RaOs$_2$O$_6$ (space group Amm2, no. 38) was studied in DFT (r2SCAN), where its total spin moment equals 0.00 μB/formula unit.